Q: What does r2SCAN give for Ti₂SnO₆ (No. 136)?
A: The unit cell volume is 197.3 Å³ and the number of atoms in the cell is 18.

Task: estimate the r2SCAN+rVV10 result for Sr4GeP4 (P42/nmc).
Answer: unit cell volume 486.5 Å³ and number of formula units Z 2

Task: estimate the HSE06 result for Hf₄RhZn (No. 123).
Answer: unit cell volume (Z = 1) 116.1 Å³

Task: estimate the PBE+D3(BJ) result for GaAlBP₃ (No. 186).
Answer: unit cell volume (12 atoms) 188.6 Å³

Q: What does r2SCAN give for Mn₅Ru₆Si (No. 71)?
A: The unit cell volume is 316.6 Å³ and the number of formula units Z is 2.

Q: What does r2SCAN give for Nb2C (Pnma)?
A: The unit cell volume (Z = 4) is 168.8 Å³.

Q: What does PBEsol give for Ti (Fddd)?
A: The unit cell volume (8 atoms) is 132.5 Å³.

Task: estimate the PBEsol result for Ga5As2Sb3 (R3m).
Answer: unit cell volume (hexagonal axes) 786.3 Å³ and number of formula units Z 3

Task: estimate the optB88-vdW result for MgSiSb2 (Pna21).
Answer: unit cell volume (16 atoms) 504.9 Å³

Task: estimate the r2SCAN result for Tl₂MgCl₄ (No. 139).
Answer: unit cell volume (Z = 2) 390.3 Å³ and volume per atom 27.88 Å³

Q: What does r2SCAN give for KRa₂IO₆ (No. 12)?
A: The unit cell volume (20 atoms) is 334.4 Å³.

Q: What does PET-MAD-S 1.6 (machine-learned potential) give for ZrPd2Sb (P63/mmc)?
A: The unit cell volume is 149.8 Å³ and the number of formula units Z is 2.

Task: estimate the r2SCAN+rVV10 result for BiSbTe2 (P3m1).
Answer: unit cell volume 412.3 Å³, number of formula units Z 3 and volume per atom 34.36 Å³

Q: What does r2SCAN give for Ca₃PClBr₂ (No. 123)?
A: The unit cell volume (7 atoms) is 196.4 Å³ and the volume per atom is 28.06 Å³.

Q: What does r2SCAN give for In2SSe2 (Cm)?
A: The unit cell volume (Z = 2) is 289.0 Å³.

Q: What does HSE06 give for Sc₃AsS₃ (No. 8)?
A: The unit cell volume (14 atoms) is 409.7 Å³ and the volume per atom is 29.26 Å³.

Q: What does PBEsol give for Zn₄As (No. 221)?
A: The unit cell volume is 111.5 Å³ and the number of formula units Z is 1.

Task: estimate the SCAN result for Zn₂Cd₂SeTe₃ (No. 160).
Answer: unit cell volume (hexagonal axes) 716.0 Å³, number of formula units Z 3 and volume per atom 29.83 Å³

Task: estimate the LDA result for α-PbO2-type TiO₂.
Answer: unit cell volume (12 atoms) 119.3 Å³

Q: What does PBE give for Ta3Nb3Pb2 (R32)?
A: The unit cell volume (hexagonal axes, 24 atoms) is 469.2 Å³ and the volume per atom is 19.55 Å³.

Task: estimate the PET-OMAD-S (machine-learned potential) result for Ga₂STe₂ (No. 44).
Answer: unit cell volume (Z = 2) 276.9 Å³ and volume per atom 27.69 Å³

Task: estimate the PET-OMat-S (machine-learned potential) result for MgFe₂O₄ (No. 141) (remark: doubtful).
Answer: unit cell volume (28 atoms) 311.9 Å³

Task: estimate the rev-vdW-DF2 result for SbI (No. 12).
Answer: unit cell volume 611.2 Å³ and number of formula units Z 8

Q: What does PBEsol give for HfWO₄ (No. 7)?
A: The unit cell volume is 129.4 Å³ and the number of formula units Z is 2.

Q: What does r2SCAN+rVV10 give for MgGa₂Te₄ (No. 82)?
A: The unit cell volume is 446.6 Å³ and the number of formula units Z is 2.

Task: estimate the MACE-MPA-0 (machine-learned potential) result for 3R-InCuO₂.
Answer: unit cell volume (hexagonal axes) 172.8 Å³, number of formula units Z 3 and volume per atom 14.40 Å³

Q: What does r2SCAN give for TaWReP₃ (No. 8)?
A: The unit cell volume (Z = 2) is 176.4 Å³.

Task: estimate the r2SCAN+rVV10 result for Cs₂RbAlCl₆ (No. 225).
Answer: unit cell volume 1236 Å³ and number of atoms in the cell 40

Q: What does RPBE give for Fe₂PtPd (No. 47)?
A: The unit cell volume is 57.42 Å³ and the number of atoms in the cell is 4.

Q: What does r2SCAN+rVV10 give for VTaCSe₂ (No. 156)?
A: The unit cell volume (5 atoms) is 80.68 Å³ and the volume per atom is 16.14 Å³.

Task: estimate the PBE result for cubic perovskite PbZrO₃.
Answer: unit cell volume 73.37 Å³ and number of atoms in the cell 5

Task: estimate the PET-OMat-S (machine-learned potential) result for Cu₄Zn₂Ge₂Se₅S₃ (No. 1).
Answer: unit cell volume (16 atoms) 338.3 Å³